Calculated properties

Au2AgSb (space group P4/mmm) / HSE06 hybrid DFT / calculated VBM–CBM gap 0.00 eV
CsKIn₂Cl₄ (space group P2/m, #10) / HSE06 hybrid DFT / calculated VBM–CBM gap 3.15 eV
Zr3Mn2In3 (space group P-62m) / r2SCAN meta-GGA / calculated VBM–CBM gap 0.00 eV
MgPt₂O₆ (space group P3̄1m, #162) / HSE06 hybrid DFT / calculated VBM–CBM gap 0.00 eV
sodium niobium oxide (space group Pmn2₁, #31) / HSE06 hybrid DFT / calculated VBM–CBM gap 3.77 eV; vs experimental value: NaNbO3 (orthorhombic perovskite, Pbcm): band gap = 3.45 eV
In2Al2NP3 (space group Amm2), -1.5% biaxial strain in the (001) plane / DFT-LDA / calculated VBM–CBM gap 0.00 eV
VFe₂Ir₅ (space group Fmm2, #42) / r2SCAN meta-GGA / calculated VBM–CBM gap 0.00 eV
HfAu₅ (space group C2/m, #12) / r2SCAN meta-GGA / calculated VBM–CBM gap 0.00 eV
antifluorite sodium sulphide (space group Fm3̄m, #225) / r²SCAN-L / calculated VBM–CBM gap 2.94 eV
CoMn (space group Pnma, #62) / r2SCAN meta-GGA / calculated VBM–CBM gap 0.00 eV
K₃LaGe₂O₇ (space group P6₃/mmc, #194) / HSE06 hybrid DFT / calculated VBM–CBM gap 4.83 eV
AuSbSe (space group Pca2₁, #29) / HSE06 with spin-orbit coupling / calculated VBM–CBM gap 0.68 eV